Calculated properties

15R-barium manganese trioxide [R-3m, No. 166] by r²SCAN+U -> elastic constant C11 197 GPa, elastic constant C12 69.0 GPa, elastic constant C13 42.6 GPa, elastic constant C33 276 GPa, elastic constant C44 25.7 GPa, elastic constant C14 1.3 GPa
C2H6OS [P21/c, No. 14] by r²SCAN+rVV10 -> elastic constant C46 -0.9 GPa
C2H3CdCl2N3S [P21/c, No. 14] by r²SCAN+rVV10 -> elastic constant C46 -1.1 GPa
In3ZrF7 [P1, No. 1] by r²SCAN+rVV10 -> elastic constant C11 34.0 GPa, elastic constant C12 17.4 GPa, elastic constant C13 13.4 GPa, elastic constant C22 34.7 GPa, elastic constant C23 16.8 GPa, elastic constant C33 34.4 GPa